Computed values

Formula, Space group, System, Theory, Result
VNi2Pd, I4/mmm, -, DFT (r2SCAN), resistivity times mean free path along worst axis 16.0 ×10⁻¹⁶ Ω m²
tetragonal Ga₂PN, No. 123, -2.4% isotropic strain within the (001) plane, DFT (PBEsol), "density of states within about 0.2 eV of the Fermi level 0.376 states/eV per atom; mean Fermi velocity 5.737 10⁵ m/s; energy relative to the unstrained cell 15.01 meV/atom; mean in-plane stress, positive in tension -7.943 GPa"
MgAl2O4, Cmcm, -, hybrid DFT (HSE06), theoretical band gap 7.04 eV
cubic Ga₄Cr, No. 229, -, DFT (r2SCAN), sunlight absorbed by an opaque piece 53 %; daylight through a 10 nm film 17 %; mean interband ε2 from 800 to 2500 nm 14